Simulation summary

Calculations on O on Se's site in Sb4(P2Se6)3 in P21/c (site 4e at 0.43 0.14 0.38, in the growth that favours it most) with r²SCAN+rVV10 with HSE06 band edges (remark: further charges may be stable) yield a formation energy with Fermi level at valence band top (charge +1) of 0.60 eV, a formation energy with Fermi level at valence band top (charge 0) of 0.64 eV and a formation energy with Fermi level at valence band top (charge -2) of 3.94 eV.
With r²SCAN+rVV10 with HSE06 band edges, we obtain for Sn vacancy in Ba5SnTe6 in C2/m (in the growth that favours it most) a formation energy with Fermi level at valence band top (charge +4) of 1.03 eV, a formation energy with Fermi level at valence band top (charge +3) of 1.14 eV, a formation energy with Fermi level at valence band top (charge +2) of 1.29 eV and a formation energy with Fermi level at valence band top (charge -2) of 3.09 eV.
Calculations on Li on Sr's site in Sr2MgMoO6 in I4/m (in the growth that favours it most) with r²SCAN with HSE06 band edges (remark: further charges may be stable) yield a formation energy with Fermi level at valence band top (charge +1) of 1.72 eV and a formation energy with Fermi level at valence band top (charge -1) of 3.44 eV.
With r²SCAN+rVV10 with HSE06 band edges, we obtain for Cl at the Br position in Ta$_3$SBr$_7$ in Cm, #8 (4b position, fractional coordinates 0.18, 0.25, 0.27, optimal growth conditions for forming the defect) a formation energy with Fermi level at valence band top (charge 0) of 0.01 eV.
With r²SCAN with HSE06 band edges, we obtain for a Ge-site vacancy in Ba$_2$GeO$_4$ (barium orthogermanate) in P2$_1$/c, #14 (defect formation energy minimized over growth conditions) (remark: further charges may be stable) a formation energy with Fermi level at valence band top (charge +3) of -1.86 eV, a formation energy with Fermi level at valence band top (charge +2) of -1.04 eV, a formation energy with Fermi level at valence band top (charge +1) of 0.64 eV, a formation energy with Fermi level at valence band top (charge 0) of 2.92 eV, a formation energy with Fermi level at valence band top (charge -1) of 5.74 eV and a formation energy with Fermi level at valence band top (charge -2) of 8.45 eV.
Calculations on Cu on Ga's site in CuHg2GaS4 in I-4 (in the growth that favours it most) with r²SCAN with HSE06 band edges (remark: further charges may be stable) yield a formation energy with Fermi level at valence band top (charge -1) of 1.06 eV and a formation energy with Fermi level at valence band top (charge -2) of 2.15 eV.
Calculations on a Si-site vacancy in Al$_2$SiTe in I$\bar{4}$2d, #122 (defect formation energy minimized over growth conditions) with r²SCAN+rVV10 with HSE06 band edges (remark: further charges may be stable) yield a formation energy with Fermi level at valence band top (charge +2) of 1.96 eV, a formation energy with Fermi level at valence band top (charge +1) of 2.30 eV, a formation energy with Fermi level at valence band top (charge 0) of 2.51 eV, a formation energy with Fermi level at valence band top (charge -1) of 3.64 eV, a formation energy with Fermi level at valence band top (charge -2) of 4.88 eV and a formation energy with Fermi level at valence band top (charge -3) of 6.72 eV.
With r²SCAN with HSE06 band edges, we obtain for N at the O position in wollastonite (calcium metasilicate) in P$\bar{1}$, #2 (2i, frac. coords. 0.27 0.32 0.28, growth conditions minimizing the defect's E$_{form}$) a formation energy with Fermi level at valence band top (charge +1) of 0.98 eV, a formation energy with Fermi level at valence band top (charge 0) of 2.19 eV and a formation energy with Fermi level at valence band top (charge -1) of 5.02 eV.
Calculations on Al at the Ti position in titanium tin oxide (TiSn$_7$O$_{16}$) in Immm, #71 (defect formation energy minimized over growth conditions) with r²SCAN with HSE06 band edges (remark: further charges may be stable) yield a formation energy with Fermi level at valence band top (charge 0) of 1.70 eV and a formation energy with Fermi level at valence band top (charge -1) of 2.63 eV.
With r²SCAN with HSE06 band edges, we obtain for S on the Zn site in magnesium zinc sulfide (Mg$_2$ZnS$_3$) in Cc, #9 (defect formation energy minimized over growth conditions) a formation energy with Fermi level at valence band top (charge +3) of 1.21 eV, a formation energy with Fermi level at valence band top (charge +2) of 0.84 eV, a formation energy with Fermi level at valence band top (charge +1) of 1.23 eV, a formation energy with Fermi level at valence band top (charge 0) of 2.28 eV, a formation energy with Fermi level at valence band top (charge -1) of 4.61 eV and a formation energy with Fermi level at valence band top (charge -2) of 7.12 eV.
With r²SCAN with HSE06 band edges, we obtain for N at the O position in Bi$_3$SbO$_7$ in P$\bar{1}$, #2 (2i, frac. coords. 0.09 0.93 0.27, growth conditions minimizing the defect's E$_{form}$) a formation energy with Fermi level at valence band top (charge +1) of 2.52 eV, a formation energy with Fermi level at valence band top (charge 0) of 3.27 eV and a formation energy with Fermi level at valence band top (charge -1) of 4.18 eV.
With r²SCAN with HSE06 band edges, we obtain for Sb at the Te position in Sc$_6$TeO$_{12}$ in R$\bar{3}$, #148 (defect formation energy minimized over growth conditions) (remark: further charges may be stable) a formation energy with Fermi level at valence band top (charge -1) of 2.44 eV.
Calculations on B at the Si position in Ga$_2$SiS in I$\bar{4}$2d, #122 (defect formation energy minimized over growth conditions) with r²SCAN with HSE06 band edges yield a formation energy with Fermi level at valence band top (charge 0) of 1.65 eV and a formation energy with Fermi level at valence band top (charge -1) of 1.70 eV.
Calculations on N on S's site in MgCd3S4 in P-43m (in the growth that favours it most) with r²SCAN+rVV10 with HSE06 band edges yield a formation energy with Fermi level at valence band top (charge +2) of 2.51 eV, a formation energy with Fermi level at valence band top (charge 0) of 3.35 eV and a formation energy with Fermi level at valence band top (charge -1) of 4.17 eV.
With r²SCAN with HSE06 band edges, we obtain for a native S interstitial in Zn$_2$SeS in P3m1, #156 (defect formation energy minimized over growth conditions) a formation energy with Fermi level at valence band top (charge +1) of 1.86 eV, a formation energy with Fermi level at valence band top (charge 0) of 2.16 eV and a formation energy with Fermi level at valence band top (charge -2) of 6.85 eV.
With r²SCAN with HSE06 band edges, we obtain for Ag on Bi's site in AgBi2InS5 in Cmc21 (site 4a at 0 0.35 0.28, in the growth that favours it most) (remark: further charges may be stable) a formation energy with Fermi level at valence band top (charge 0) of 1.20 eV, a formation energy with Fermi level at valence band top (charge -2) of 2.23 eV and a formation energy with Fermi level at valence band top (charge -4) of 6.23 eV.
Calculations on As on the Cl site in Ca$_3$AsCl$_3$ in Pm$\bar{3}$m, #221 (defect formation energy minimized over growth conditions) with r²SCAN+rVV10 with HSE06 band edges yield a formation energy with Fermi level at valence band top (charge +2) of 2.43 eV, a formation energy with Fermi level at valence band top (charge +1) of 1.66 eV, a formation energy with Fermi level at valence band top (charge 0) of 2.06 eV, a formation energy with Fermi level at valence band top (charge -1) of 2.88 eV and a formation energy with Fermi level at valence band top (charge -2) of 4.84 eV.
Calculations on La at the Sr position in Sr$_7$ZrB$_6$O$_{18}$ in R$\bar{3}$, #148 (under growth conditions most conducive to the defect, on the 3a site at (0, 0, 0)) with r²SCAN with HSE06 band edges (remark: further charges may be stable) yield a formation energy with Fermi level at valence band top (charge +1) of -3.50 eV, a formation energy with Fermi level at valence band top (charge 0) of 0.83 eV and a formation energy with Fermi level at valence band top (charge -1) of 6.74 eV.
With r²SCAN with HSE06 band edges, we obtain for a Ca-site vacancy in calcium aluminum sulfide (CaAl$_4$S$_7$) in Pmn2$_1$, #31 (defect formation energy minimized over growth conditions) (remark: further charges may be stable) a formation energy with Fermi level at valence band top (charge +4) of 0.12 eV, a formation energy with Fermi level at valence band top (charge +3) of -0.44 eV, a formation energy with Fermi level at valence band top (charge +2) of -0.52 eV, a formation energy with Fermi level at valence band top (charge +1) of 1.20 eV, a formation energy with Fermi level at valence band top (charge 0) of 1.80 eV and a formation energy with Fermi level at valence band top (charge -1) of 2.92 eV.
With r²SCAN+rVV10 with HSE06 band edges, we obtain for O at the Se position in SiSe$_2$ (silicon diselenide) in I4/mcm, #140 (defect formation energy minimized over growth conditions) a formation energy with Fermi level at valence band top (charge 0) of 1.06 eV.
With r²SCAN+rVV10 with HSE06 band edges, we obtain for C at the Sb position in LaSrSbTe in R3m, #160 (defect formation energy minimized over growth conditions) (remark: further charges may be stable) a formation energy with Fermi level at valence band top (charge 0) of 2.23 eV and a formation energy with Fermi level at valence band top (charge -1) of 2.38 eV.
Calculations on Mg at the Ca position in Ca$_2$Sn (dicalcium stannide) in Pnma, #62 (4c site at fractional coordinates (0.16, 0.25, 0.57), growth optimized for forming this defect) with r²SCAN with HSE06 band edges yield a formation energy with Fermi level at valence band top (charge 0) of 0.18 eV.
With r²SCAN with HSE06 band edges, we obtain for a Si-site vacancy in MgSiAsP in Cc, #9 (defect formation energy minimized over growth conditions) (remark: further charges may be stable) a formation energy with Fermi level at valence band top (charge +3) of 1.96 eV, a formation energy with Fermi level at valence band top (charge +2) of 1.15 eV, a formation energy with Fermi level at valence band top (charge +1) of 1.79 eV, a formation energy with Fermi level at valence band top (charge 0) of 2.50 eV, a formation energy with Fermi level at valence band top (charge -1) of 4.29 eV and a formation energy with Fermi level at valence band top (charge -2) of 6.01 eV.
Calculations on Al at the Ge position in stannite copper cadmium germanium selenide in I$\bar{4}$2m, #121 (defect formation energy minimized over growth conditions) with r²SCAN with HSE06 band edges yield a formation energy with Fermi level at valence band top (charge 0) of 0.86 eV and a formation energy with Fermi level at valence band top (charge -1) of 0.92 eV.
With r²SCAN+rVV10 with HSE06 band edges, we obtain for Li at the Ca position in calcium lanthanum silver telluride (CaLaAgTe$_3$) in P2$_1$/m, #11 (defect formation energy minimized over growth conditions) (remark: further charges may be stable) a formation energy with Fermi level at valence band top (charge -1) of 0.90 eV.
Calculations on Cl at the O position in laurionite-type lead iodide hydroxide (in equilibrium with the competing phases the host would decompose into) with r²SCAN with HSE06 band edges yield a formation energy with Fermi level at valence band top (charge +1) of 0.51 eV, a formation energy with Fermi level at valence band top (charge 0) of 3.18 eV and a formation energy with Fermi level at valence band top (charge -1) of 4.75 eV.
Calculations on Na at the Mo position in 2H-molybdenum(IV) sulfide in P6$_3$/mmc, #194 (defect formation energy minimized over growth conditions) with r²SCAN+rVV10 with HSE06 band edges (remark: further charges may be stable) yield a formation energy with Fermi level at valence band top (charge 0) of 4.68 eV, a formation energy with Fermi level at valence band top (charge -1) of 4.91 eV, a formation energy with Fermi level at valence band top (charge -2) of 5.84 eV and a formation energy with Fermi level at valence band top (charge -3) of 7.24 eV.
Calculations on Se at the S position in orthorhombic lanthanum disulfide (4c site at fractional coordinates (0.1, 0.25, 0.66), growth optimized for forming this defect) with r²SCAN with HSE06 band edges yield a formation energy with Fermi level at valence band top (charge +2) of 0.80 eV, a formation energy with Fermi level at valence band top (charge +1) of 0.38 eV and a formation energy with Fermi level at valence band top (charge 0) of 0.06 eV.
With r²SCAN+rVV10 with HSE06 band edges, we obtain for Sb on the La site in La$_3$SbS$_6$ in Cmc2$_1$, #36 (8b position, fractional coordinates 0.19, 0.4, 0.08, optimal growth conditions for forming the defect) (remark: further charges may be stable) a formation energy with Fermi level at valence band top (charge +1) of 0.13 eV and a formation energy with Fermi level at valence band top (charge 0) of 0.42 eV.
With r²SCAN with HSE06 band edges, we obtain for Ga on Be's site in zinc-blende BeS in F-43m (in the growth that favours it most) (remark: further charges may be stable) a formation energy with Fermi level at valence band top (charge +1) of -1.58 eV and a formation energy with Fermi level at valence band top (charge -1) of 6.42 eV.
With r²SCAN+rVV10 with HSE06 band edges, we obtain for Si at the Al position in Al$_3$AgAs$_2$Te$_2$ in P$\bar{4}$m2, #115 (defect at 1d (0, 0, 0.5), synthesis conditions under which it forms most readily) a formation energy with Fermi level at valence band top (charge +1) of 0.11 eV and a formation energy with Fermi level at valence band top (charge -1) of 2.55 eV.
Calculations on Zr at the Sm position in Sm$_2$O$_2$CN$_2$ in P$\bar{3}$m1, #164 (defect formation energy minimized over growth conditions) with r²SCAN with HSE06 band edges yield a formation energy with Fermi level at valence band top (charge +1) of -2.00 eV, a formation energy with Fermi level at valence band top (charge 0) of 2.16 eV and a formation energy with Fermi level at valence band top (charge -1) of 7.09 eV.